[DFT (r2SCAN)] Sm2Mn3Sb4S12 [C2/m]: volume of the conventional unit cell = 928.6 Å³, number of formula units Z = 2, volume per atom = 22.11 Å³
[DFT-PBEsol] LaRhBN [P4/nmm]: unit cell volume = 109.7 Å³, number of atoms in the cell = 8
[DFT (r2SCAN)] magnesium selenate [I-4, no. 82]: unit-cell volume (12 atoms) = 222.1 Å³, volume per atom = 18.51 Å³
[revPBE] NaCl-type tin selenide: unit cell volume = 233.4 Å³, number of formula units Z = 4
[DFT-PBE] ordered Mg0.25Zn0.75S [P3m1, no. 156]: unit cell volume = 167.3 Å³, number of atoms in the cell = 8, volume per atom = 20.91 Å³
[DFT-PBEsol] hexaindium heptasulfide [P2_1/m, no. 11]: unit cell volume (26 atoms) = 586.8 Å³
[DFT (r2SCAN)] Pb7Pd [I4/m, no. 87]: unit-cell volume (Z = 4) = 935.4 Å³
[BEEF-vdW] Cd3Cs2Te4 [Ibam, no. 72]: unit cell volume = 1503 Å³, number of atoms in the cell = 36
[hybrid DFT (HSE06)] Fe2Zn2OSe3 [C222]: unit cell volume (Z = 2) = 319.4 Å³
[PET-OMat-S+D3(BJ) (machine-learned potential)] KNaPb2Br6 [R3]: cell volume (hexagonal axes, 30 atoms) = 1061 Å³, volume per atom = 35.35 Å³
[DFT (r2SCAN)] LaScSiH [I4/mmm]: unit cell volume = 315.7 Å³, number of atoms in the cell = 16
[PBEsol+D3(BJ)] magnesite (MgCO3) [R-3c]: unit-cell volume (hexagonal axes) = 275.8 Å³, number of atoms in the cell = 30
[MACE-MPA-0 (machine-learned potential)] CuAgB2Se4 [I-4]: cell volume = 297.8 Å³, number of atoms in the cell = 16, volume per atom = 18.61 Å³
[DFT (r2SCAN)] Be2Mo2C3 [P6_3/mmc, no. 194]: unit cell volume (14 atoms) = 122.1 Å³
[SevenNet-l3i5 (machine-learned potential)] AlNi4La [Cmmm, no. 65]: conventional cell volume (Z = 2) = 179.1 Å³
[hybrid DFT (HSE06)] MgFe2O3 [C2/m] (remark: not the ground state; doubtful): unit cell volume = 117.9 Å³, number of formula units Z = 2